Simulation summary

When Rb3BiCl6 (Fm-3m) is calculated with PBEsol, the cell volume V (Z = 4) is 1497 Å³ and the volume per atom is 37.42 Å³.